Calculated properties

AgY2 (I4/mcm) | DFT-PBEsol (remark: without LO-TO splitting) | ω_max(Γ) 138 1/cm
Sn3Hf2S10 (P-3m1), shear strain of +5.4% between the [11-20] and [0001] directions | rVV10 (remark: without LO-TO splitting) | ω_max(Γ) 338 1/cm